## Ga5AlP2As4 in Pmm2, +1.8% shear strain between [010] and [001]
r²SCAN results
remark: doubtful
electron effective mass: 0.18 m_e

## ZnGa2S2Te2 in P1
GGA-PBEsol results
electron effective mass: 0.16 m_e

## ScBiH2ClI3 in P3m1
rVV10 results
electron effective mass: 0.90 m_e

## Cs2PtBr2Cl4 in I4/mmm
r²SCAN+rVV10 results
electron effective mass: 0.70 m_e

## protactinium molybdenum oxide (PaMo2O8) in Cm
r²SCAN results
electron effective mass: 3.10 m_e

## CuCNTe in P63mc
r²SCAN results
electron effective mass: 0.67 m_e

## cesium bromide (CsBr3) in Pnma
r²SCAN+rVV10 results
electron effective mass: 9.60 m_e

## LaCN2Cl in P21/m
revTPSS results
electron effective mass: 1.94 m_e

## magnesium cadmium zinc telluride (MgCdZnTe3) in R3m
HSEsol results
electron effective mass: 0.14 m_e

## SrNpO2(SeO3)2 in P-1
r²SCAN results
electron effective mass: 23.00 m_e

## C9H7N3 in P-1
r²SCAN+D3(BJ) results
electron effective mass: 1.72 m_e

## K5IO6 in C2/m
r²SCAN results
electron effective mass: 0.54 m_e

## zinc gold fluoride (ZnAu2F8) in P4/mcc
r²SCAN results
electron effective mass: 1.40 m_e

## rubidium lithium gold hydride (Rb2LiAuH6) in I4/mmm, [100] axis strained by +1%, remaining dimensions unchanged
PBEsol+D3 results
remark: doubtful
electron effective mass: 0.89 m_e

## C9H9N3O6 in P-1
r²SCAN+rVV10 results
electron effective mass: 4.10 m_e

## KGe3AsP2 in Pmc21
r²SCAN+rVV10 results
electron effective mass: 0.49 m_e

## SOCl2 in P21/c
r²SCAN+D3(BJ) results
remark: doubtful
electron effective mass: 3.23 m_e

## cesium manganese zirconium iodide (CsMnZr6I14) in Cmce
r²SCAN+rVV10 results
electron effective mass: 4.10 m_e

## strontium platinum fluoride (SrPtF6) in Fm-3m, (001) in-plane biaxial strain of +4.5%
r²SCAN results
remark: doubtful
electron effective mass: 1.94 m_e

## Rb2AgVSe4 in Fddd
r²SCAN+rVV10 results
electron effective mass: 4.60 m_e

## strontium silver uranium selenide (Sr2Ag2USe5) in C2/m
r²SCAN+rVV10 results
electron effective mass: 6.90 m_e

## magnesium indium osmium oxide (Mg2InOsO6) in R3
r²SCAN results
electron effective mass: 2.20 m_e

## sodium nickel rhodium chloride (NaNiRhCl6) in P-31c
r²SCAN+U results
electron effective mass: 13.00 m_e

## NaAlI4 in Pnma
r²SCAN+rVV10 results
electron effective mass: 1.00 m_e